DFT results

Task: estimate the r2SCAN with HSE06's shift result for melt-quenched amorphous Ge20Se73S7 (remark: a learned potential made the glass).
Answer: refractive index n at λ = 1550 nm 2.400

Q: What does r2SCAN with HSE06's shift give for amorphous Ga26Se74 (remark: a learned potential made the glass)?
A: The refractive index n at λ = 1550 nm is 2.708.

Task: estimate the r2SCAN with HSE06's shift result for melt-quenched amorphous Ge17Te75Se8 (remark: a learned potential made the glass).
Answer: refractive index n at λ = 1550 nm 4.293

Task: estimate the r2SCAN with HSE06's shift result for amorphous Ge40Ga11Se49 (remark: a learned potential made the glass).
Answer: refractive index n at λ = 1550 nm 3.482

Q: What does r2SCAN with HSE06's shift give for melt-quenched amorphous Ge40Te31S29 (remark: a learned potential made the glass)?
A: The refractive index n at λ = 1550 nm is 3.562.

Q: What does r2SCAN with HSE06's shift give for melt-quenched amorphous As29Se44Te27 (remark: a learned potential made the glass)?
A: The refractive index n at λ = 1550 nm is 3.335.

Task: estimate the r2SCAN with HSE06's shift result for melt-quenched amorphous Ge35Sb35Se30 (remark: a learned potential made the glass).
Answer: refractive index n at λ = 1550 nm 4.767